Computed values

- orthorhombic PbSCNCl (space group Pnma, no. 62): r²SCAN shifted to the HSE06 gap + SOC refractive index at long wavelengths 2.29, electronic permittivity 5.23, refractive index at 589 nm 2.43, birefringence at long wavelengths 0.425, birefringence at 589 nm 0.504, Abbe number 12
- orthorhombic CaBiO4CF (space group Pcca, no. 54): r²SCAN shifted to the HSE06 gap refractive index at long wavelengths 1.93, electronic permittivity 3.71, refractive index at 589 nm 1.96, birefringence at long wavelengths 0.031, birefringence at 589 nm 0.035, Abbe number 34
- SrP (space group P-62m): r²SCAN+rVV10 shifted to the HSE06 gap refractive index at long wavelengths 2.60, electronic permittivity 6.77, refractive index at 589 nm 3.10, birefringence at long wavelengths 0.463, birefringence at 589 nm 0.932, onset of direct absorption at 1 per μm 1.90 eV
- monoclinic MnBaLiS3 (space group P2_1/m, no. 11): r²SCAN shifted to the HSE06 gap refractive index at long wavelengths 2.56, electronic permittivity 6.53, refractive index at 589 nm 2.45, birefringence at long wavelengths 0.524, birefringence at 589 nm 0.405, onset of direct absorption at 1 per μm 1.32 eV
- monoclinic ZrIn2F6 (space group C2/m, no. 12): r²SCAN+rVV10 shifted to the HSE06 gap refractive index at long wavelengths 1.88, electronic permittivity 3.52, refractive index at 589 nm 1.98, birefringence at long wavelengths 0.301, birefringence at 589 nm 0.435, Abbe number 11
- tetragonal In2PoS2 (space group I4_1md, no. 109): r²SCAN+rVV10 shifted to the HSE06 gap refractive index at long wavelengths 2.56, electronic permittivity 6.56, refractive index at 589 nm 2.91, birefringence at long wavelengths 0.077, birefringence at 589 nm 0.035, onset of direct absorption at 1 per μm 2.12 eV
- NiCo3O8 (space group R-3m): r²SCAN+U+rVV10 shifted to the HSE06 gap refractive index at long wavelengths 2.91, electronic permittivity 8.49, refractive index at 589 nm 3.35, birefringence at long wavelengths 0.716, birefringence at 589 nm 0.922, onset of direct absorption at 1 per μm 2.41 eV
- tetragonal FeCaNa2O4 (space group I-4, no. 82): r²SCAN+U shifted to the HSE06 gap refractive index at long wavelengths 1.89, electronic permittivity 3.59, refractive index at 589 nm 1.99, birefringence at long wavelengths 0.261, birefringence at 589 nm 0.324, Abbe number 11
- Hf2RhIrAs2 (space group Pm): r²SCAN shifted to the HSE06 gap refractive index at long wavelengths 4.02, electronic permittivity 16.2, refractive index at 589 nm 4.24, birefringence at long wavelengths 0.009, birefringence at 589 nm 0.017, onset of direct absorption at 1 per μm 0.61 eV
- Ca2AuP (space group R3m): r²SCAN+rVV10 shifted to the HSE06 gap refractive index at long wavelengths 3.23, electronic permittivity 10.4, refractive index at 589 nm 3.07, birefringence at long wavelengths 0.751, birefringence at 589 nm 0.353, onset of direct absorption at 1 per μm 1.12 eV
- monoclinic ThBaK2Te4 (space group P2/m, no. 10): r²SCAN+rVV10 shifted to the HSE06 gap refractive index at long wavelengths 2.40, electronic permittivity 5.77, refractive index at 589 nm 2.69, birefringence at long wavelengths 0.158, birefringence at 589 nm 0.250, onset of direct absorption at 1 per μm 2.69 eV
- tetragonal TiMgRb2S4 (space group I-4, no. 82): r²SCAN+rVV10 shifted to the HSE06 gap refractive index at long wavelengths 2.05, electronic permittivity 4.21, refractive index at 589 nm 2.17, birefringence at long wavelengths 0.104, birefringence at 589 nm 0.126, Abbe number 11
- cubic TiHfBa2O6 (space group Fm-3m, no. 225): r²SCAN shifted to the HSE06 gap refractive index at long wavelengths 2.14, electronic permittivity 4.59, refractive index at 589 nm 2.20, Abbe number 26, onset of direct absorption at 1 per μm 4.14 eV, calculated onset above band gap 0.15 eV
- triclinic C4H9N9O5 (space group P-1, no. 2): r²SCAN+rVV10 shifted to the HSE06 gap refractive index at long wavelengths 1.81, electronic permittivity 3.28, refractive index at 589 nm 1.91, birefringence at long wavelengths 0.407, birefringence at 589 nm 0.556, onset of direct absorption at 1 per μm 2.67 eV
- monoclinic AgSiF5 (space group C2/c, no. 15): r²SCAN shifted to the HSE06 gap refractive index at long wavelengths 1.46, electronic permittivity 2.12, refractive index at 589 nm 1.46, birefringence at long wavelengths 0.018, birefringence at 589 nm 0.019, Abbe number 91
- monoclinic V2Tm5O12 (space group C2/m, no. 12): r²SCAN+U shifted to the HSE06 gap (remark: 4f levels left out) refractive index at long wavelengths 2.26, electronic permittivity 5.11, birefringence at long wavelengths 0.330, birefringence at 589 nm 2.201, onset of direct absorption at 1 per μm 1.97 eV, calculated onset above band gap 0.02 eV
- Na2ZrS3 (space group C2/m): r²SCAN shifted to the HSE06 gap refractive index at long wavelengths 2.39, electronic permittivity 5.72, refractive index at 589 nm 2.59, birefringence at long wavelengths 0.141, birefringence at 589 nm 0.208, Abbe number 8.0
- monoclinic Fe2K6O5 (space group Cm, no. 8): r²SCAN+U shifted to the HSE06 gap refractive index at long wavelengths 1.76, electronic permittivity 3.10, refractive index at 589 nm 1.83, birefringence at long wavelengths 0.042, birefringence at 589 nm 0.069, Abbe number 12
- CuMg14NiO16 (space group Pmmm): r²SCAN+U shifted to the HSE06 gap refractive index at long wavelengths 1.79, electronic permittivity 3.21, refractive index at 589 nm 1.88, birefringence at long wavelengths 0.186, birefringence at 589 nm 0.348, onset of direct absorption at 1 per μm 2.72 eV
- monoclinic C5H8S2 (space group P2_1/c, no. 14): r²SCAN+rVV10 shifted to the HSE06 gap refractive index at long wavelengths 1.80, electronic permittivity 3.23, refractive index at 589 nm 1.83, birefringence at long wavelengths 0.069, birefringence at 589 nm 0.076, Abbe number 38
- trigonal BiCaKCl6 (space group P-31c, no. 163): r²SCAN+rVV10 shifted to the HSE06 gap refractive index at long wavelengths 1.79, electronic permittivity 3.21, refractive index at 589 nm 1.84, birefringence at long wavelengths 0.030, birefringence at 589 nm 0.033, Abbe number 24
- Cs3OsF7 (space group P4/mbm): r²SCAN shifted to the HSE06 gap refractive index at long wavelengths 1.55, electronic permittivity 2.41, refractive index at 589 nm 1.57, birefringence at long wavelengths 0.007, birefringence at 589 nm 0.008, onset of direct absorption at 1 per μm 6.24 eV
- V4O5F7 (space group P1): r²SCAN+U shifted to the HSE06 gap refractive index at long wavelengths 1.89, electronic permittivity 3.56, refractive index at 589 nm 1.94, birefringence at long wavelengths 0.088, birefringence at 589 nm 0.090, Abbe number 20
- Na5SrCl7 (space group Cmcm): r²SCAN shifted to the HSE06 gap refractive index at long wavelengths 1.62, electronic permittivity 2.62, refractive index at 589 nm 1.64, birefringence at long wavelengths 0.012, birefringence at 589 nm 0.013, Abbe number 48